{"formula": "LiGeS2", "sg": "No. 2", "xc": "HSE", "cell volume [Å³]": 518.9, "number of atoms in the cell": 24}
{"formula": "Nb6C5N", "sg": "No. 162", "xc": "GGA-PBE", "unit cell volume (12 atoms) [Å³]": 135.0}
{"formula": "HfZr3O8", "sg": "No. 121", "xc": "SevenNet-0 (machine-learned potential)", "volume of the unit cell [Å³]": 279.2, "number of formula units Z": 2}
{"formula": "Ba2SnO2Te2", "sg": "No. 11", "xc": "GGA-PBEsol", "volume of the conventional unit cell (14 atoms) [Å³]": 443.4}
{"formula": "Rh3AsP", "sg": "No. 24", "xc": "HISS", "volume of the unit cell (Z = 4) [Å³]": 282.8}
{"formula": "MgSi3", "sg": "No. 147", "xc": "r²SCAN", "volume of the unit cell (Z = 18) [Å³]": 1480, "volume per atom [Å³]": 20.56}
{"formula": "Hf6AlGaN2", "sg": "No. 38", "xc": "GGA-PBEsol", "cell volume [Å³]": 324.1, "number of atoms in the cell": 20}
{"formula": "Y8AuTe4Se3", "sg": "No. 166", "xc": "r2SCAN+rVV10", "conventional cell volume (hexagonal axes) [Å³]": 1286, "number of formula units Z": 3}